{"compound": "Ag2BiTeI3", "space_group": "Amm2, No. 38", "method": "r2SCAN+D4", "total spin moment [μB/formula unit]": 0.00}